When TiAl3 (space group Cmmm) is calculated with DFT (PBE), the unit cell volume (Z = 2) is 130.1 Å³ and the volume per atom is 16.27 Å³.

We ran r2SCANh on triclinic Sn<sub>2</sub>Ag<sub>4</sub>SeS<sub>3</sub>Te<sub>2</sub> (space group P1, no. 1) and found that its unit cell volume is 334.0 Å³ and its number of formula units Z is 1.

When tetragonal InAgAu<sub>2</sub> (space group I4/mmm, no. 139) is calculated with optB86b-vdW, the unit cell volume (Z = 2) is 146.9 Å³.

We ran r2SCAN+rVV10 on tetragonal AlInK<sub>2</sub>Se<sub>4</sub> (space group I-4, no. 82) and found that its unit cell volume is 475.4 Å³, its number of formula units Z is 2 and its volume per atom is 29.71 Å³.

When K2Hf3O6(O2) (space group Pmmn) is calculated with r2SCAN0, the unit cell volume is 898.0 Å³ and the number of formula units Z is 4.

We ran TPSSh on LaAlTe2 (space group Pm) and found that its unit cell volume (4 atoms) is 116.6 Å³.

When cubic YPo (space group Fm-3m, no. 225) is calculated with DFT (PBEsol), the unit cell volume is 244.5 Å³ and the number of formula units Z is 4.

When orthorhombic SnCd<sub>2</sub>GeAs<sub>4</sub> (space group Fmm2, no. 42) is calculated with DFT (PBEsol), the unit cell volume (32 atoms) is 845.8 Å³.

When LaHCl2 (space group R3m) is calculated with rVV10, the unit cell volume (hexagonal axes) is 273.0 Å³, the number of atoms in the cell is 12 and the volume per atom is 22.75 Å³.

We ran AM05 on rhombohedral InAuPtBa (space group R3m, no. 160) and found that its unit cell volume (hexagonal axes) is 311.5 Å³ and its number of formula units Z is 3.

We ran DFT (r2SCAN) on rhombohedral TiSiC<sub>2</sub> (space group R3m, no. 160) and found that its unit cell volume (hexagonal axes) is 140.7 Å³ and its number of formula units Z is 3.

We ran r2SCAN+rVV10 on Pa2CI2 (space group P-3m1) and found that its unit cell volume is 130.6 Å³, its number of atoms in the cell is 5 and its volume per atom is 26.12 Å³.

We ran DFT (PBEsol) on SnCoNb half-Heusler and found that its unit cell volume is 204.4 Å³ and its number of formula units Z is 4.

We ran PET-MAD-S 1.6 (machine-learned potential) on ZrSSe (space group Pnma) and found that its unit cell volume (12 atoms) is 262.2 Å³ and its volume per atom is 21.85 Å³.

We ran r2SCAN+rVV10 on triclinic PuSe<sub>2</sub>I<sub>2</sub> (space group P-1, no. 2) and found that its unit cell volume is 349.7 Å³ and its number of atoms in the cell is 10.

When tetragonal Pd<sub>2</sub>Co<sub>3</sub> (space group P4/mmm, no. 123) is calculated with DFT (PBEsol), the unit cell volume (10 atoms) is 122.6 Å³.

When monoclinic TaHfC<sub>2</sub> (space group Pm, no. 6) is calculated with DFT (r2SCAN), the unit cell volume is 140.7 Å³ and the number of atoms in the cell is 12.

We ran DFT (PBE) on trigonal U<sub>2</sub>N<sub>2</sub>Se (space group P-3m1, no. 164) and found that its unit cell volume (Z = 1) is 87.55 Å³ and its volume per atom is 17.51 Å³.

When triclinic K<sub>2</sub>Si<sub>4</sub>S<sub>9</sub> (space group P1, no. 1) is calculated with DFT (r2SCAN), the unit cell volume is 353.2 Å³, the number of atoms in the cell is 15 and the volume per atom is 23.55 Å³.

We ran SCAN on trigonal In<sub>2</sub>NP (space group P3m1, no. 156) and found that its unit cell volume is 80.93 Å³ and its number of atoms in the cell is 4.

When orthorhombic PbB<sub>4</sub>O<sub>7</sub> (space group Pmn2<sub>1</sub>, no. 31) is calculated with DFT (r2SCAN), the unit cell volume is 205.7 Å³ and the number of formula units Z is 2.

When cubic Ru<sub>3</sub>Cr (space group Pm-3m, no. 221) is calculated with LAK, the unit cell volume is 54.47 Å³, the number of formula units Z is 1 and the volume per atom is 13.62 Å³.

When orthorhombic Pd<sub>3</sub>Na<sub>2</sub>Se<sub>4</sub> (space group Fmmm, no. 69) is calculated with r2SCAN+D3(BJ), the unit cell volume is 794.2 Å³ and the number of formula units Z is 4.

We ran hybrid DFT (HSE06) on La6BiS12 (space group R-3) and found that its unit cell volume (hexagonal axes) is 1568 Å³ and its number of formula units Z is 3.